Simulation summary

| Crystal | Space group | Theory | Result |
|---|---|---|---|
| C34H30N4S2 | P-1 | r²SCAN+rVV10 | effective mass of electrons at an angle of 12° to the normal of the (100) plane 1.1 m_e; conduction-band effective mass at 12° to the b direction 4.9 m_e |
| K3Mn2GeCl9 | P-3m1, trigonal | r²SCAN+U+rVV10 | effective mass of conduction electrons within the a–b plane 0.54 m_e; effective electron mass in the c direction 1.0 m_e |